{"compound": "Pb4Se2STe", "space_group": "Cm", "method": "r2SCAN+rVV10+SOC", "unit cell volume (16 atoms) [Å³]": 469.4}
{"compound": "Ti3Ru2Ga3", "space_group": "P-62m", "method": "DFT (PBEsol)", "volume of the conventional unit cell [Å³]": 122.5, "number of formula units Z": 1}
{"compound": "VZr2S3Se3", "space_group": "R3", "method": "r2SCAN+D3(BJ)", "unit cell volume (hexagonal axes) [Å³]": 600.9, "number of atoms in the cell": 27}
{"compound": "CuAu-type In0.5Ga0.5As", "method": "DFT (PBE)", "cell volume [Å³]": 106.6, "number of atoms in the cell": 4}
{"compound": "TaTiC", "space_group": "P31m", "method": "hybrid DFT (HSE06)", "unit cell volume (Z = 3) [Å³]": 119.3}
{"compound": "BaPtZn2Si", "space_group": "I4mm", "method": "DFT (PBEsol)", "volume of the conventional unit cell (Z = 2) [Å³]": 199.8}
{"compound": "Ni3Cd2Sn", "space_group": "Cm", "method": "DFT (r2SCAN)", "conventional cell volume [Å³]": 617.4, "number of formula units Z": 6, "volume per atom [Å³]": 17.15}
{"compound": "In3GaNAs3", "space_group": "P1", "method": "DFT (r2SCAN)", "unit cell volume (8 atoms) [Å³]": 187.5}
{"compound": "TaIr3O8", "space_group": "R-3", "method": "hybrid DFT (HSE06)", "cell volume V (hexagonal axes, 36 atoms) [Å³]": 354.3}
{"compound": "CsRbPtH2", "space_group": "R3m", "method": "DFT (PBEsol)", "unit cell volume (hexagonal axes, Z = 3) [Å³]": 435.2}
{"compound": "Zr2Sn2S5Se3", "space_group": "Pm", "method": "PBE+D3(BJ)", "unit cell volume [Å³]": 280.8, "number of atoms in the cell": 12, "volume per atom [Å³]": 23.40}
{"compound": "CsAu3", "space_group": "R-3m", "method": "r2SCAN+rVV10", "cell volume V (hexagonal axes) [Å³]": 364.0, "number of atoms in the cell": 12, "volume per atom [Å³]": 30.33}
{"compound": "PdNi", "space_group": "P4/nmm", "method": "PET-OMat-S (machine-learned potential)", "unit cell volume [Å³]": 52.44, "number of formula units Z": 2}
{"compound": "CuAl2-type iron digermanide", "method": "PET-OMat (a learned potential that was trained on PBE), at its own relaxed structure and not DFT's", "unit cell volume (Z = 4) [Å³]": 174.7, "volume per atom [Å³]": 14.56}
{"compound": "osmium disilicide", "space_group": "Cmce", "method": "DFT (r2SCAN)", "conventional cell volume (48 atoms) [Å³]": 677.8}
{"compound": "Rb2Na2ZrS3Se", "space_group": "P1", "method": "DFT (PBEsol)", "cell volume V (Z = 1) [Å³]": 314.2}
{"compound": "diamond-cubic germanium", "space_group": "Fd-3m", "method": "DFT (r2SCAN)", "unit cell volume (8 atoms) [Å³]": 183.2}
{"compound": "Ga3AlBSb5", "space_group": "Imm2", "method": "PET-MAD-S 1.6 (machine-learned potential)", "unit cell volume (Z = 2) [Å³]": 532.3, "volume per atom [Å³]": 26.61}
{"compound": "AgCuIn2S4", "space_group": "I-4", "method": "DFT (PBEsol)", "unit-cell volume (Z = 2) [Å³]": 355.8}
{"compound": "LaYB2O6", "space_group": "P-1", "method": "DFT (r2SCAN)", "volume of the unit cell [Å³]": 352.2, "number of formula units Z": 3}
{"compound": "LuAuTe2", "space_group": "R-3m", "method": "PET-OMat-S (machine-learned potential)", "unit cell volume (hexagonal axes, Z = 3) [Å³]": 437.4}
{"compound": "Ga2AlP3", "space_group": "Cc", "method": "DFT (PBEsol)", "volume of the conventional unit cell (Z = 4) [Å³]": 485.1, "volume per atom [Å³]": 20.21}
{"compound": "hcp aluminium", "method": "MACE-MPA-0 (machine-learned potential)", "volume of the unit cell (2 atoms) [Å³]": 32.92}
{"compound": "InNbO3", "space_group": "R-3", "method": "r2SCAN+rVV10", "unit cell volume (hexagonal axes, Z = 6) [Å³]": 504.2}